## icosahedral boron arsenide (B6As), point defect H_i, growth conditions most conducive to defect formation
r²SCAN with HSE06 band edges results
formation energy for EF in the middle of the band gap: 1.85 eV

## alpha-beryllium oxide, point defect Li_Be, growth conditions most conducive to defect formation
r²SCAN with HSE06 band edges results
remark: further charges may be stable
formation energy for EF in the middle of the band gap: -1.23 eV

## Mg2BrCl3 (space group R-3m), point defect S_Cl, growth conditions most conducive to defect formation
r²SCAN+rVV10 with HSE06 band edges results
formation energy for EF in the middle of the band gap: 1.05 eV

## Ca2ZnO3 (space group Cmc2_1), point defect O_i, growth conditions most conducive to defect formation
r²SCAN with HSE06 band edges results
formation energy for EF in the middle of the band gap: 1.79 eV

## ferroelectric LiNbO3 (space group R3c), B on Li's site, in the growth that favours it most
r²SCAN with HSE06 band edges results
remark: further charges may be stable
formation energy for EF in the middle of the band gap: -1.37 eV

## BeGeP2 (space group I-42d), interstitial P, in the growth that favours it most
r²SCAN with HSE06 band edges results
formation energy for EF in the middle of the band gap: 3.81 eV

## MgGe2O5 (space group P-1), point defect Cr_Mg, growth conditions most conducive to defect formation
r²SCAN with HSE06 band edges results
remark: further charges may be stable
formation energy for EF in the middle of the band gap: -0.33 eV

## Ag2GaAlO4 (space group P-3m1), point defect v_O, site 2d, (x, y, z) = (1/3, 2/3, 0.08), μi set by the compound's decomposition phases
r²SCAN with HSE06 band edges results
remark: further charges may be stable
formation energy for EF in the middle of the band gap: 3.11 eV

## Ag2Ga2Se3S (space group C2), F on S's site, in the growth that favours it most
r²SCAN with HSE06 band edges results
formation energy for EF in the middle of the band gap: 1.13 eV

## brownmillerite Sr2ScGaO5, point defect Sr_Sc, growth conditions most conducive to defect formation
r²SCAN with HSE06 band edges results
remark: further charges may be stable
formation energy for EF in the middle of the band gap: 1.59 eV

## Bi4Ti3O12 (space group Aea2), O vacancy, site 8b at 0.06 0.18 0.44, in the growth that favours it most
r²SCAN with HSE06 band edges results
remark: further charges may be stable; By its imaginary polar vibration the perfect crystal would distort at 0 K, and these numbers are for the undistorted form
formation energy for EF in the middle of the band gap: 0.60 eV

## ZnTe (space group F-43m), interstitial H, in the growth that favours it most
r²SCAN+rVV10 with HSE06 band edges results
formation energy for EF in the middle of the band gap: 2.14 eV

## SrCu2GeS4 (space group P3_221), point defect Mg_Cu, growth conditions most conducive to defect formation
r²SCAN with HSE06 band edges results
remark: further charges may be stable
formation energy for EF in the middle of the band gap: 1.09 eV

## AlSiSe3 (space group P-31m), point defect P_Se, growth conditions most conducive to defect formation
r²SCAN+rVV10 with HSE06 band edges results
formation energy for EF in the middle of the band gap: 1.25 eV

## yttrium carbonate (space group I2_13), point defect Y_i, growth conditions most conducive to defect formation
r²SCAN with HSE06 band edges results
remark: further charges may be stable
formation energy for EF in the middle of the band gap: 4.27 eV

## Cu2CdSnTeSe3 (space group Cm), point defect Se_Te, growth conditions most conducive to defect formation
r²SCAN+rVV10 with HSE06 band edges results
formation energy for EF in the middle of the band gap: -0.06 eV

## tetragonal strontium zirconate (space group I4/mcm), point defect v_O, 4a site (0, 0, 0.25), most favorable growth conditions for the defect
r²SCAN with HSE06 band edges results
remark: further charges may be stable; The perfect crystal gains by a distortion that a defect or a carrier set off in another calculation, so it is probably unstable at 0 K, and these numbers are for the undistorted form
formation energy for EF in the middle of the band gap: -1.73 eV

## α-PbO2-type germanium dioxide, point defect Ga_Ge, growth conditions most conducive to defect formation
r²SCAN with HSE06 band edges results
remark: further charges may be stable
formation energy for EF in the middle of the band gap: 1.01 eV

## MgCdO2 (space group Cm), point defect Al_Mg, 2a site (0.26, 0, 0.76), most favorable growth conditions for the defect
r²SCAN with HSE06 band edges results
remark: Its formation energy is below zero at every Fermi level, so either the crystal takes up this defect in bulk, or a competing phase that would limit it isn't listed
formation energy for EF in the middle of the band gap: -1.43 eV

## AgZnInTe3 (space group Cm), point defect v_Ag, growth conditions most conducive to defect formation
r²SCAN+rVV10 with HSE06 band edges results
formation energy for EF in the middle of the band gap: 0.07 eV

## FeSi-type RuGe, point defect v_Ge, growth conditions most conducive to defect formation
r²SCAN with HSE06 band edges results
formation energy for EF in the middle of the band gap: 1.75 eV

## Pb6B10O21 (space group P-1), point defect Pb_i, growth conditions most conducive to defect formation
r²SCAN with HSE06 band edges results
formation energy for EF in the middle of the band gap: 2.61 eV

## RuIn3 (space group P42/mnm), Ge on In's site, site 4c at 0 0.5 0, in the growth that favours it most
r²SCAN with HSE06 band edges results
remark: further charges may be stable
formation energy for EF in the middle of the band gap: 0.18 eV

## Mg2TeSe (space group Cm), point defect N_Se, 2a site (0.18, 0, 0.05), most favorable growth conditions for the defect
r²SCAN+rVV10 with HSE06 band edges results
remark: further charges may be stable
formation energy for EF in the middle of the band gap: 1.16 eV